formula & space group & case & method & remark & result & measured \\
\hline
RbTlF2 & Pmmn & 2 + 2 superlattice & HSE06+BSE & - & binding energy of the lowest zero-momentum exciton 1.063 eV; first bright exciton energy E$_{X}$ 3.488 eV; RI at 589 nm (incl. excitons) 1.949 & - \\
A15 Mo$_{3}$Pt & Pm$\bar{3}$n & - & revTPSS & - & mass density 13.11 g/cm³; D(E$_{F}$) 0.94 per eV per atom & - \\
monoclinic hafnium oxide & - & titanium–vacancy defect pair (TiHf–VHf) & PBE0 & the host may rearrange around Ti_Hf–v_Hf(-2); Ti_Hf–v_Hf(-4) may not be converged; Ti_Hf–v_Hf can rearrange into a lower defect & ε(2−/4−) − E$_{v}$ 2.44 eV & - \\
La$_{2}$(HPO$_{3}$)$_{3}$·H$_{2}$O(100) slab & C2/c & HO-terminated, with H beneath & DFT-r2SCAN & - & outward displacement of the outermost O atoms relative to the slab centre -0.14 Å; outward displacement of the outermost H atoms relative to the slab centre -0.23 Å & - \\
MnFe$_{2}$Sn$_{3}$ & Cmmm & - & Meep, on r²SCAN & - & 248 nm extinction ratio as a wire-grid polarizer 33.5 dB; pass-axis transmittance of the wire grid at 248 nm 45 % & - \\
FeGaF5 & C2/m & - & r²SCAN+U & - & formation energy relative to the convex hull 27 meV atom⁻¹; mass density 4.18 g/cm³ & - \\
Zr$_{3}$NbC$_{4}$ & Cmmm & - & DFT-r2SCAN & - & avg. Im ε$_{inter}$ for λ from 800 to 2500 nm 7.1 & - \\
Sc4GeSiC & Cmcm & - & DFT-r2SCAN & - & carbon electric field gradient (V$_{zz}$) 1.08 ×10²¹ V/m²; asymmetry parameter of the electric field gradient at C 0.00 & - \\
CaF2 & Fm-3m & La on Ca's site next to a vacancy of F & DFT-r2SCAN & - & ε(+/0) − E$_{v}$ 6.65 eV; ε(0/−) − E$_{v}$ 7.67 eV; ε(−/2−) − E$_{v}$ 8.23 eV & - \\
Fe(CF$_{3}$SO$_{3}$)$_{2}$·6H$_{2}$O & P$\bar{1}$ & - & DFT-HSE06 & - & calculated VBM–CBM gap 4.44 eV & - \\
Y$_{2}$Pd$_{4}$InSn$_{3}$ & P$\bar{4}$m2 & - & DFT-r2SCAN & - & average Bader charge of Y 1.77 e; average Bader charge of Pd -1.00 e; average Bader charge of In 0.27 e; average Bader charge of Sn 0.06 e & - \\
ScPdSi(11$\bar{2}$0) slab & P$\bar{6}$m2 & 6.3 Å film & DFT-PBEsol & doubtful: the cells may differ in a second way, such as a distortion that only some of them made, so their differences needn't come from the stated change & surface formation energy 1.82 J m⁻² & - \\
Pd2Al & Pnma & - & DFT-r2SCAN & - & phonon free energy at 50 K 33 meV atom⁻¹; phonon free energy at 100 K 29 meV atom⁻¹; phonon free energy at 200 K 11 meV atom⁻¹; phonon free energy at 298 K -18 meV atom⁻¹; phonon free energy at 600 K -148 meV atom⁻¹; phonon free energy at 1000 K -381 meV atom⁻¹ & - \\
chromium(III) chloride & C2/m & - & rev-vdW-DF2 & - & enthalpy of formation -1.30 eV atom⁻¹ & formation enthalpy = -136.2 kcal/mol (violet form) \\
MgAl2SiN4 & Pmn21 & - & DFT-HSE06 & - & calculated minimum direct band gap 5.80 eV & - \\
ZrNb$_{7}$Ga$_{24}$ & P4/mmm & dilute limit of Zr doping & DFT-r2SCAN & - & dopant solution energy -2.02 eV; dopant solution energy at the solubility limit 0.07 eV; impurity relaxation volume Ω$_{rel}$ 5.3 Å3; solute-vacancy binding energy -0.10 eV & - \\